compound & symmetry & functional & result \\
\hline
YLuV2Se8 & I-4 & DFT-PBEsol & conventional cell volume (24 atoms) 571.9 Å³ \\
La$_3$Si$_3$Sb & C2/m & DFT-r2SCAN & cell volume V 2282 Å³; number of formula units Z 12; volume per atom 27.17 Å³ \\
Sn$_4$Ag$_2$Au & C2/m & PET-OMat-S (machine-learned potential) & cell volume V 338.6 Å³; number of atoms in the cell 14 \\
Ta2CoAl3 & R-3m & MACE-MPA-0 (machine-learned potential) & unit cell volume (hexagonal axes) 266.7 Å³; number of atoms in the cell 18; volume per atom 14.81 Å³ \\
V$_5$NbTa$_8$ & Pm & PET-OMat-S (machine-learned potential) & cell volume V (14 atoms) 232.8 Å³ \\
AlVO$_4$ (aluminum vanadate) & P2/c & CHGNet 0.3.0 (machine-learned potential) & unit cell volume 113.5 Å³; number of atoms in the cell 12 \\
AlZnSc$_2$ & Fm$\bar{3}$m & DFT-r2SCAN & cell volume 303.0 Å³; number of formula units Z 4 \\
Sn$_2$Cd$_2$PbS$_5$ & I4/mmm & DFT-PBEsol & unit-cell volume (Z = 2) 469.0 Å³; volume per atom 23.45 Å³ \\